First-principles data

Crystal  Space group  Case  measured  Method  Remark  Result
Fr2KGdF6  P-1  155Gd Mössbauer spectrum  -  r²SCAN  -  Gd Mössbauer isomer shift with respect to a source in SmPd3 0.54 mm/s; Gd quadrupole coupling constant 0.05 mm/s; gadolinium electric field gradient (Vzz) 0.12 ×10²¹ V/m²; quadrupole asymmetry parameter for gadolinium 0.22
Cs2MgSn3Se8  P2_12_12_1, orthorhombic  -  -  LAK  -  formation enthalpy -0.85 eV per atom
AlBN2  P-4m2  -1% biaxial strain in the (001) plane  -  r²SCAN  -  lowest zone-centre optic mode frequency (negative when imaginary) 242.2 cm-1; κl,avg (300 K) 146.0 W/mK; in-plane (⊥ c) lattice thermal conductivity at room temperature 168.8 W/mK; κL along the c axis at room temperature 100.4 W/mK; isotopically pure lattice thermal conductivity κ_pure at room temperature, averaged over x, y and z 150.3 W/mK
LaAuAl5  P4/mmm, tetragonal  -  -  r²SCAN  -  λ_dip (reflectance) 610 nm; reflectance at the dip 56 %
TaNiTe2  P2_1/c, monoclinic  -  -  r²SCAN+rVV10  -  nickel electric field gradient (Vzz) 1.86 ×10²¹ V/m²; quadrupole asymmetry parameter for nickel 0.46; absolute value of the nuclear quadrupole coupling constant of nickel 7.29 MHz; frequency of the uppermost Ni NQR line 3.77 MHz; tantalum electric field gradient (Vzz) 17.4 ×10²¹ V/m²; quadrupole asymmetry parameter for tantalum 0.18
GaVO4 (gallium orthovanadate)  Fd-3m, cubic  -  -  r²SCAN  without LO-TO splitting  highest phonon wavenumber at q = 0 (without LO–TO splitting) 990 cm-1
K2MnU2Se6  C2/m, monoclinic  -  -  r²SCAN+rVV10  -  D(EF) with spin-orbit interaction 0.24 per eV per atom
Sr2Ni2Si5Ge  Amm2  at 2 GPa  -  r²SCAN  -  lowest zone-centre optic mode frequency (negative when imaginary) 111.7 cm-1
CaPd3Ti4O12  Im-3  -  -  r²SCAN  -  calcium electric field gradient (Vzz) 0.00 ×10²¹ V/m²; titanium electric field gradient (Vzz) -2.15 ×10²¹ V/m²; quadrupole asymmetry parameter for titanium 0.00; absolute value of the nuclear quadrupole coupling constant of titanium 12.9 MHz; frequency of the uppermost Ti NQR line 2.75 MHz; oxygen electric field gradient (Vzz) 5.69 ×10²¹ V/m²
Sr2AuSn  Amm2, orthorhombic  -  -  mBEEF  -  formation enthalpy -0.74 eV per atom
Ca3P2 (tricalcium diphosphide)  P6_3/mmc, hexagonal  -  Ca3P2 (phase not stated): formation enthalpy = -506.3 kJ/mol (298 K)  DFT-LDA  doubtful: it includes the strain energy of another functional's geometry  formation enthalpy -1.05 eV per atom
Cs4Zn3CrO8  P-4  (101) surface, no spin  -  r²SCAN  may be polar  E_surf 0.31 J/m²
HfMn3  P3m1, trigonal  -  -  r²SCAN  -  C* 2; L* 78; a* 1; b* (yellowness/blueness) 2; lowest plasma energy ħω_p over all polarisations 0.74 eV; ratio of the second-largest to the largest principal plasma energy 0.71
Hf2GaN  R-3m, rhombohedral  -0.5% uniaxial strain along [11-20]  -  r²SCAN  -  average DOS within approximately ±0.2 eV of the Fermi level 0.342 states/eV per atom; mean carrier speed at the Fermi energy 5.612 10⁵ m/s; elastic strain energy 0.331 meV atom⁻¹; uniaxial tensile stress (negative in compression) -1.253 GPa
TlBaUBr6  P-31c, trigonal  -  -  r²SCAN+U  -  magnitude of ms(U) with SOC 2.68 Bohr magnetons; net spin magnetisation including spin-orbit coupling 2.90 μB per formula unit
tetragonal VNi3 (101) with a rhombohedral Pt3Te4 (0001) overlayer  -  -  -  r²SCAN+rVV10  -  separation work 2.47 J/m²; minimum atom–atom distance between film and substrate 2.33 Å; contact potential difference 0.00 eV